Compound & Functional & Remark & Vibrational thermal conductivity at 300 K [W/(m K)] \\
\hline
Co$_{50}$Fe$_{21}$Zr$_{17}$Nb$_{12}$ amorphous alloy & DFT-r2SCAN & a learned potential made the glass; this method failed its lab check & 0.75 \\
Co$_{57}$Ni$_{27}$Y$_{16}$ amorphous alloy & DFT-r2SCAN & a learned potential made the glass; this method failed its lab check & 0.74 \\
Fe$_{78}$Zr$_7$B$_{15}$ amorphous alloy & DFT-r2SCAN & a learned potential made the glass; this method failed its lab check & 0.85 \\
amorphous Fe60Ti19B14Si7 & DFT-r2SCAN & a learned potential made the glass; this method failed its lab check & 0.86 \\